O6PdPt2Zn [Cmmm], holes in the valence band; r2SCAN + spin-orbit coupling (remark: The undoped crystal's own electrons and holes change the coefficient by 10 μV/K or more up to 10¹⁹ per cm³ at 900 K, and the second set's often at heavier doping and lower temperature too. Those values hang on the gap, and on giving electrons and holes the same relaxation time. r2SCAN usually makes a gap too narrow. HSE06 gives these bands a gap of 2.18 eV); highest power factor over relaxation time (300 K) 22 ×10¹⁰ W/(m K² s); highest power factor over relaxation time (600 K) 37 ×10¹⁰ W/(m K² s); highest power factor over relaxation time (900 K) 46 ×10¹⁰ W/(m K² s)
Ba3SeS2 [Immm], electrons; HSE06 + spin-orbit coupling; highest power factor over relaxation time (300 K) 10 ×10¹⁰ W/(m K² s); highest power factor over relaxation time (600 K) 28 ×10¹⁰ W/(m K² s); highest power factor over relaxation time (900 K) 50 ×10¹⁰ W/(m K² s)
ordered Sn0.75Ge0.25Te [R3m], holes in the valence band; HSE06 + spin-orbit coupling; highest power factor over relaxation time (300 K) 21 ×10¹⁰ W/(m K² s); highest power factor over relaxation time (600 K) 56 ×10¹⁰ W/(m K² s); highest power factor over relaxation time (900 K) 90 ×10¹⁰ W/(m K² s)
Ag2F6Hf [P-62m], n-type carriers; HSE06 + spin-orbit coupling; highest power factor over relaxation time (300 K) 3.1 ×10¹⁰ W/(m K² s); highest power factor over relaxation time (600 K) 8.7 ×10¹⁰ W/(m K² s); highest power factor over relaxation time (900 K) 16 ×10¹⁰ W/(m K² s)
CdCu2S2Se2Si [C2], holes in the valence band; HSE06 + spin-orbit coupling; highest power factor over relaxation time (300 K) 19 ×10¹⁰ W/(m K² s); highest power factor over relaxation time (600 K) 55 ×10¹⁰ W/(m K² s); highest power factor over relaxation time (900 K) 83 ×10¹⁰ W/(m K² s)
Mg6Se5S [C2/m], electrons; r2SCAN + spin-orbit coupling; highest power factor over relaxation time (300 K) 7.3 ×10¹⁰ W/(m K² s); highest power factor over relaxation time (600 K) 20 ×10¹⁰ W/(m K² s); highest power factor over relaxation time (900 K) 37 ×10¹⁰ W/(m K² s)
Mg2NbO6Sc [R3], n-type carriers; HSE06 + spin-orbit coupling; highest power factor over relaxation time (300 K) 24 ×10¹⁰ W/(m K² s); highest power factor over relaxation time (600 K) 37 ×10¹⁰ W/(m K² s); highest power factor over relaxation time (900 K) 39 ×10¹⁰ W/(m K² s)
Ag2Ba2HfSe5 [C2/m], holes in the valence band; HSE06 + spin-orbit coupling; highest power factor over relaxation time (with a coefficient of at least 100 microvolt per K, 600 K) 7.9 ×10¹⁰ W/(m K² s); highest power factor over relaxation time (with a coefficient of at least 100 microvolt per K, 900 K) 16 ×10¹⁰ W/(m K² s)
Bi5LaO9 [Cm], holes in the valence band; r2SCAN + spin-orbit coupling; highest power factor over relaxation time (300 K) 9.6 ×10¹⁰ W/(m K² s); highest power factor over relaxation time (600 K) 11 ×10¹⁰ W/(m K² s); highest power factor over relaxation time (900 K) 12 ×10¹⁰ W/(m K² s)
Ba3SrSn2 [Ibam], holes; HSE06 + spin-orbit coupling; highest power factor over relaxation time (with a coefficient of at least 100 microvolt per K, 300 K) 2.4 ×10¹⁰ W/(m K² s); highest power factor over relaxation time (with a coefficient of at least 100 microvolt per K, 600 K) 13 ×10¹⁰ W/(m K² s)
CaPdTe [P63/mmc], holes in the valence band; r2SCAN + spin-orbit coupling (remark: The undoped crystal's own electrons and holes change the coefficient by 10 μV/K or more up to 10¹⁸ per cm³ at 300 K, up to 10¹⁹ at 600 K and up to 10²⁰ at 900 K, and the second set's often at heavier doping and lower temperature too. Those values hang on the gap, and on giving electrons and holes the same relaxation time. r2SCAN usually makes a gap too narrow. HSE06 gives these bands a gap of 0.14 eV); highest power factor over relaxation time (with a coefficient of at least 100 microvolt per K, 300 K) 3.6 ×10¹⁰ W/(m K² s); highest power factor over relaxation time (with a coefficient of at least 100 microvolt per K, 900 K) 22 ×10¹⁰ W/(m K² s)
Cs2PdH4 [P42/mnm], electrons; HSE06 + spin-orbit coupling; highest power factor over relaxation time (300 K) 9.6 ×10¹⁰ W/(m K² s); highest power factor over relaxation time (600 K) 25 ×10¹⁰ W/(m K² s); highest power factor over relaxation time (900 K) 37 ×10¹⁰ W/(m K² s)
La2O7Sn2 [Fd-3m], holes in the valence band; HSE06 + spin-orbit coupling; highest power factor over relaxation time (300 K) 19 ×10¹⁰ W/(m K² s); highest power factor over relaxation time (600 K) 39 ×10¹⁰ W/(m K² s); highest power factor over relaxation time (900 K) 45 ×10¹⁰ W/(m K² s)
Ag2CaF8 [I422], holes in the valence band; r2SCAN + spin-orbit coupling; highest power factor over relaxation time (300 K) 15 ×10¹⁰ W/(m K² s); highest power factor over relaxation time (600 K) 27 ×10¹⁰ W/(m K² s); highest power factor over relaxation time (900 K) 29 ×10¹⁰ W/(m K² s)
Al2BaP2 [P21/c], n-type carriers; r2SCAN + spin-orbit coupling (remark: The undoped crystal's own electrons and holes change the coefficient by 10 μV/K or more up to 10¹⁸ per cm³ at 900 K, and the second set's often at heavier doping and lower temperature too. Those values hang on the gap, and on giving electrons and holes the same relaxation time. r2SCAN usually makes a gap too narrow. HSE06 gives these bands a gap of 1.56 eV); highest power factor over relaxation time (300 K) 12 ×10¹⁰ W/(m K² s); highest power factor over relaxation time (600 K) 29 ×10¹⁰ W/(m K² s); highest power factor over relaxation time (900 K) 41 ×10¹⁰ W/(m K² s)
vacancy-ordered double perovskite Br6Cs2Pt [Fm-3m], holes in the valence band; r2SCAN + spin-orbit coupling (remark: The undoped crystal's own electrons and holes change the coefficient by 10 μV/K or more up to 10¹⁸ per cm³ at 900 K, and the second set's often at heavier doping and lower temperature too. Those values hang on the gap, and on giving electrons and holes the same relaxation time. r2SCAN usually makes a gap too narrow. HSE06 gives these bands a gap of 2.20 eV); highest power factor over relaxation time (300 K) 22 ×10¹⁰ W/(m K² s); highest power factor over relaxation time (600 K) 33 ×10¹⁰ W/(m K² s); highest power factor over relaxation time (900 K) 36 ×10¹⁰ W/(m K² s)
Ca4S5Sn [I4], n-type carriers; HSE06 + spin-orbit coupling; highest power factor over relaxation time (300 K) 59 ×10¹⁰ W/(m K² s); highest power factor over relaxation time (600 K) 100 ×10¹⁰ W/(m K² s); highest power factor over relaxation time (900 K) 130 ×10¹⁰ W/(m K² s)
antiperovskite BiCa3N, n-type carriers; r2SCAN + spin-orbit coupling (remark: The undoped crystal's own electrons and holes change the coefficient by 10 μV/K or more up to 10¹⁸ per cm³ at 600 K and up to 10¹⁹ at 900 K, and the second set's often at heavier doping and lower temperature too. Those values, of which some even have their sign reversed, hang on the gap, and on giving electrons and holes the same relaxation time. r2SCAN usually makes a gap too narrow. HSE06 gives these bands a gap of 0.63 eV); highest power factor over relaxation time (300 K) 4.7 ×10¹⁰ W/(m K² s); highest power factor over relaxation time (600 K) 14 ×10¹⁰ W/(m K² s); highest power factor over relaxation time (900 K) 26 ×10¹⁰ W/(m K² s)
KNdTe2 [R-3m], n-type carriers; HSE06; highest power factor over relaxation time (300 K) 13 ×10¹⁰ W/(m K² s); highest power factor over relaxation time (600 K) 35 ×10¹⁰ W/(m K² s); highest power factor over relaxation time (900 K) 62 ×10¹⁰ W/(m K² s)
AuSbTe [C2/c], electrons; HSE06 + spin-orbit coupling; highest power factor over relaxation time (300 K) 14 ×10¹⁰ W/(m K² s); highest power factor over relaxation time (600 K) 41 ×10¹⁰ W/(m K² s); highest power factor over relaxation time (900 K) 67 ×10¹⁰ W/(m K² s)
Ca2O10Si2TiZr [P-1], holes in the valence band; r2SCAN + spin-orbit coupling; highest power factor over relaxation time (300 K) 13 ×10¹⁰ W/(m K² s); highest power factor over relaxation time (600 K) 25 ×10¹⁰ W/(m K² s); highest power factor over relaxation time (900 K) 28 ×10¹⁰ W/(m K² s)
BiCuLa2S5 [Pnma], n-type carriers; HSE06 + spin-orbit coupling; highest power factor over relaxation time (300 K) 6.8 ×10¹⁰ W/(m K² s); highest power factor over relaxation time (600 K) 13 ×10¹⁰ W/(m K² s); highest power factor over relaxation time (900 K) 19 ×10¹⁰ W/(m K² s)
olivine-type Ca2GeS4, holes in the valence band; HSE06 + spin-orbit coupling; highest power factor over relaxation time (300 K) 13 ×10¹⁰ W/(m K² s); highest power factor over relaxation time (600 K) 20 ×10¹⁰ W/(m K² s)
Hg3Te2S [Cmc21], holes; r2SCAN + spin-orbit coupling (remark: The undoped crystal's own electrons and holes change the coefficient by 10 μV/K or more up to 10¹⁹ per cm³ at 300 K, up to 10²⁰ at 600 K and up to 10²⁰ at 900 K, and the second set's often at heavier doping and lower temperature too. Those values, of which some even have their sign reversed, hang on the gap, and on giving electrons and holes the same relaxation time. r2SCAN usually makes a gap too narrow); highest power factor over relaxation time (300 K) 4.0 ×10¹⁰ W/(m K² s); highest power factor over relaxation time (600 K) 11 ×10¹⁰ W/(m K² s); highest power factor over relaxation time (900 K) 22 ×10¹⁰ W/(m K² s)
BaF2O7Si2Y2 [P-1], holes in the valence band; r2SCAN + spin-orbit coupling (remark: The holes are so heavy that they may hop rather than move in bands, which the calculation assumes); highest power factor over relaxation time (300 K) 3.6 ×10¹⁰ W/(m K² s); highest power factor over relaxation time (600 K) 3.4 ×10¹⁰ W/(m K² s); highest power factor over relaxation time (900 K) 3.3 ×10¹⁰ W/(m K² s)
Ba2CaO6U [P21/c], holes in the valence band; r2SCAN + spin-orbit coupling; highest power factor over relaxation time (300 K) 15 ×10¹⁰ W/(m K² s); highest power factor over relaxation time (600 K) 15 ×10¹⁰ W/(m K² s); highest power factor over relaxation time (900 K) 14 ×10¹⁰ W/(m K² s)
AgFSSr [P4/nmm], holes in the valence band; HSE06 + spin-orbit coupling; highest power factor over relaxation time (300 K) 18 ×10¹⁰ W/(m K² s); highest power factor over relaxation time (600 K) 31 ×10¹⁰ W/(m K² s); highest power factor over relaxation time (900 K) 41 ×10¹⁰ W/(m K² s)
Sb2Se3 [P21/m], holes in the valence band; r2SCAN + spin-orbit coupling (remark: The undoped crystal's own electrons and holes change the coefficient by 10 μV/K or more up to 10¹⁸ per cm³ at 600 K and up to 10¹⁹ at 900 K, and the second set's often at heavier doping and lower temperature too. Those values hang on the gap, and on giving electrons and holes the same relaxation time. r2SCAN usually makes a gap too narrow. HSE06 gives these bands a gap of 0.42 eV); highest power factor over relaxation time (300 K) 7.4 ×10¹⁰ W/(m K² s); highest power factor over relaxation time (900 K) 26 ×10¹⁰ W/(m K² s)
epsilon-O5PV [Cc], n-type carriers; r2SCAN + spin-orbit coupling; highest power factor over relaxation time (300 K) 15 ×10¹⁰ W/(m K² s); highest power factor over relaxation time (600 K) 27 ×10¹⁰ W/(m K² s); highest power factor over relaxation time (900 K) 30 ×10¹⁰ W/(m K² s)
orthorhombic Al2Mo3O12, n-type carriers; r2SCAN + spin-orbit coupling (remark: The electrons are so heavy that they may hop rather than move in bands, which the calculation assumes); highest power factor over relaxation time (600 K) 5.7 ×10¹⁰ W/(m K² s); highest power factor over relaxation time (900 K) 5.6 ×10¹⁰ W/(m K² s)
AsGaInP [R3m], holes in the valence band; HSE06 + spin-orbit coupling; highest power factor over relaxation time (300 K) 5.4 ×10¹⁰ W/(m K² s); highest power factor over relaxation time (600 K) 18 ×10¹⁰ W/(m K² s); highest power factor over relaxation time (900 K) 33 ×10¹⁰ W/(m K² s)
ordered Cd0.5Zn0.5Te [P-4m2], n-type carriers; HSE06 + spin-orbit coupling; highest power factor over relaxation time (with a coefficient of at least 100 microvolt per K, 900 K) 6.5 ×10¹⁰ W/(m K² s)